Calculated properties

| formula | space group | functional | smallest direct gap from eigenvalue self-consistent GW0 [eV] |
|---|---|---|---|
| AlGeTe | R3̄m, no. 166 | evGW0 from r2SCAN | 1.45 |